{"compound": "ScAuIn", "space_group": "P63/mmc, no. 194", "method": "r2SCAN meta-GGA", "energy above hull [meV/atom]": 55, "cohesive energy [eV/atom]": 3.98, "states at Fermi level [per eV per atom]": 0.45, "unenhanced Sommerfeld coefficient [mJ/(mol K²)]": 3.21, "density [g/cm³]": 9.79, "formation energy with spin-orbit coupling [eV/atom]": -0.710}
{"compound": "BiCu3S4", "space_group": "Pmn21, no. 31", "method": "r2SCAN meta-GGA", "energy above hull [meV/atom]": 39, "cohesive energy [eV/atom]": 3.51, "states at Fermi level [per eV per atom]": 0.78, "unenhanced Sommerfeld coefficient [mJ/(mol K²)]": 14.72, "density [g/cm³]": 5.44, "formation energy with spin-orbit coupling [eV/atom]": -0.258}
{"compound": "Ca2RhIr3As4", "space_group": "P-4m2, no. 115", "method": "r2SCAN meta-GGA", "energy above hull [meV/atom]": 56, "cohesive energy [eV/atom]": 4.96, "states at Fermi level [per eV per atom]": 0.42, "unenhanced Sommerfeld coefficient [mJ/(mol K²)]": 10.0, "density [g/cm³]": 9.76, "formation energy with spin-orbit coupling [eV/atom]": -0.707}
{"compound": "Nb2WSe4S2", "space_group": "R3m, no. 160", "method": "r2SCAN+rVV10", "energy above hull [meV/atom]": 57, "cohesive energy [eV/atom]": 5.24, "states at Fermi level [per eV per atom]": 0.08, "unenhanced Sommerfeld coefficient [mJ/(mol K²)]": 1.71, "density [g/cm³]": 6.64, "formation energy with spin-orbit coupling [eV/atom]": -0.912}
{"compound": "La2Ga3Si", "space_group": "Fmmm, no. 69", "method": "r2SCAN meta-GGA", "energy above hull [meV/atom]": 0.0, "cohesive energy [eV/atom]": 4.34, "states at Fermi level [per eV per atom]": 0.37, "unenhanced Sommerfeld coefficient [mJ/(mol K²)]": 5.22, "density [g/cm³]": 6.16}
{"compound": "ZnFe(PO4)2", "space_group": "P21/m, no. 11", "method": "r2SCAN+U", "energy above hull [meV/atom]": 101, "states at Fermi level [per eV per atom]": 0.25, "unenhanced Sommerfeld coefficient [mJ/(mol K²)]": 7.0, "density [g/cm³]": 3.78}
{"compound": "La3RuPd2", "space_group": "P4/mmm, no. 123", "method": "r2SCAN meta-GGA", "energy above hull [meV/atom]": 59, "cohesive energy [eV/atom]": 4.97, "states at Fermi level [per eV per atom]": 0.48, "unenhanced Sommerfeld coefficient [mJ/(mol K²)]": 6.78, "density [g/cm³]": 8.47}
{"compound": "Pd5TlP", "space_group": "P4/mmm, no. 123", "method": "r2SCAN meta-GGA", "energy above hull [meV/atom]": 0.0, "cohesive energy [eV/atom]": 4.16, "states at Fermi level [per eV per atom]": 0.15, "unenhanced Sommerfeld coefficient [mJ/(mol K²)]": 2.38, "density [g/cm³]": 11.48, "formation energy with spin-orbit coupling [eV/atom]": -0.451}
{"compound": "Hf2Ta4C3As3", "space_group": "C2/c, no. 15", "method": "r2SCAN meta-GGA", "energy above hull [meV/atom]": 0.0, "cohesive energy [eV/atom]": 7.18, "states at Fermi level [per eV per atom]": 0.22, "unenhanced Sommerfeld coefficient [mJ/(mol K²)]": 6.2, "density [g/cm³]": 12.69, "formation energy with spin-orbit coupling [eV/atom]": -0.844}
{"compound": "Co3Rh2Ir4", "space_group": "C2/m, no. 12", "method": "r2SCAN meta-GGA", "energy above hull [meV/atom]": 42, "cohesive energy [eV/atom]": 5.93, "states at Fermi level [per eV per atom]": 0.97, "unenhanced Sommerfeld coefficient [mJ/(mol K²)]": 20.61, "density [g/cm³]": 16.16, "formation energy with spin-orbit coupling [eV/atom]": 0.016}
{"compound": "HfZnGa", "space_group": "C2/m, no. 12", "method": "r2SCAN meta-GGA", "energy above hull [meV/atom]": 17, "cohesive energy [eV/atom]": 4.00, "states at Fermi level [per eV per atom]": 0.32, "unenhanced Sommerfeld coefficient [mJ/(mol K²)]": 2.25, "density [g/cm³]": 10.47, "formation energy with spin-orbit coupling [eV/atom]": -0.440}
{"compound": "La5CoAl2", "space_group": "Pbam, no. 55", "method": "r2SCAN meta-GGA", "energy above hull [meV/atom]": 73, "cohesive energy [eV/atom]": 4.14, "states at Fermi level [per eV per atom]": 0.91, "unenhanced Sommerfeld coefficient [mJ/(mol K²)]": 17.20, "density [g/cm³]": 5.60}
{"compound": "Pd3Te8", "space_group": "R-3, no. 148", "method": "r2SCAN+rVV10", "energy above hull [meV/atom]": 33, "cohesive energy [eV/atom]": 3.29, "states at Fermi level [per eV per atom]": 0.47, "unenhanced Sommerfeld coefficient [mJ/(mol K²)]": 12.1, "density [g/cm³]": 8.04, "formation energy with spin-orbit coupling [eV/atom]": -0.248}
{"compound": "LuAcSe2", "space_group": "R-3m, no. 166", "method": "r2SCAN+rVV10", "energy above hull [meV/atom]": 6, "cohesive energy [eV/atom]": 5.45, "states at Fermi level [per eV per atom]": 0.33, "unenhanced Sommerfeld coefficient [mJ/(mol K²)]": 3.08, "density [g/cm³]": 8.84, "formation energy with spin-orbit coupling [eV/atom]": -1.981}
{"compound": "VW2MnB4", "space_group": "Pmm2", "method": "r2SCAN meta-GGA", "energy above hull [meV/atom]": 18, "cohesive energy [eV/atom]": 6.63, "states at Fermi level [per eV per atom]": 0.33, "unenhanced Sommerfeld coefficient [mJ/(mol K²)]": 6.24, "density [g/cm³]": 11.15, "formation energy with spin-orbit coupling [eV/atom]": -0.538}
{"compound": "LiCeZr2N4", "space_group": "Cmcm, no. 63", "method": "r2SCAN meta-GGA", "energy above hull [meV/atom]": 0.0, "cohesive energy [eV/atom]": 6.22, "states at Fermi level [per eV per atom]": 0.40, "unenhanced Sommerfeld coefficient [mJ/(mol K²)]": 7.52, "density [g/cm³]": 6.55}
{"compound": "MnRh6SiAs3", "space_group": "P-6m2", "method": "r2SCAN meta-GGA", "energy above hull [meV/atom]": 5, "cohesive energy [eV/atom]": 5.08, "states at Fermi level [per eV per atom]": 0.41, "unenhanced Sommerfeld coefficient [mJ/(mol K²)]": 10.6, "density [g/cm³]": 9.49}
{"compound": "FeAuAl2", "space_group": "P4/mmm", "method": "r2SCAN meta-GGA", "energy above hull [meV/atom]": 91, "cohesive energy [eV/atom]": 4.10, "states at Fermi level [per eV per atom]": 0.40, "unenhanced Sommerfeld coefficient [mJ/(mol K²)]": 3.76, "density [g/cm³]": 8.96, "formation energy with spin-orbit coupling [eV/atom]": -0.301}
{"compound": "Ca4Ag3Sn", "space_group": "R-3m", "method": "r2SCAN meta-GGA", "energy above hull [meV/atom]": 35, "cohesive energy [eV/atom]": 2.96, "states at Fermi level [per eV per atom]": 0.44, "unenhanced Sommerfeld coefficient [mJ/(mol K²)]": 8.24, "density [g/cm³]": 4.85, "formation energy with spin-orbit coupling [eV/atom]": -0.434}
{"compound": "Hf3O", "space_group": "P6322, no. 182", "method": "r2SCAN meta-GGA", "energy above hull [meV/atom]": 12, "cohesive energy [eV/atom]": 6.94, "states at Fermi level [per eV per atom]": 0.54, "unenhanced Sommerfeld coefficient [mJ/(mol K²)]": 5.12, "density [g/cm³]": 13.37, "formation energy with spin-orbit coupling [eV/atom]": -1.452}
{"compound": "CrMnCoGe", "space_group": "F-43m, no. 216", "method": "r2SCAN meta-GGA", "energy above hull [meV/atom]": 0.0, "cohesive energy [eV/atom]": 4.02, "states at Fermi level [per eV per atom]": 0.26, "unenhanced Sommerfeld coefficient [mJ/(mol K²)]": 2.48, "density [g/cm³]": 7.82}
{"compound": "Tc2SbO6", "space_group": "C2/c", "method": "r2SCAN meta-GGA", "energy above hull [meV/atom]": 38, "cohesive energy [eV/atom]": 5.14, "states at Fermi level [per eV per atom]": 0.12, "unenhanced Sommerfeld coefficient [mJ/(mol K²)]": 2.43, "density [g/cm³]": 6.35, "formation energy with spin-orbit coupling [eV/atom]": -1.569}
{"compound": "Zr3Pt2", "space_group": "P4/mbm, no. 127", "method": "r2SCAN meta-GGA", "energy above hull [meV/atom]": 55, "cohesive energy [eV/atom]": 6.61, "states at Fermi level [per eV per atom]": 0.97, "unenhanced Sommerfeld coefficient [mJ/(mol K²)]": 11.40, "density [g/cm³]": 11.07, "formation energy with spin-orbit coupling [eV/atom]": -0.921}
{"compound": "Ti2AuAl", "space_group": "P4/mmm", "method": "r2SCAN meta-GGA", "energy above hull [meV/atom]": 0.0, "cohesive energy [eV/atom]": 4.61, "states at Fermi level [per eV per atom]": 0.52, "unenhanced Sommerfeld coefficient [mJ/(mol K²)]": 4.92, "density [g/cm³]": 8.13, "formation energy with spin-orbit coupling [eV/atom]": -0.547}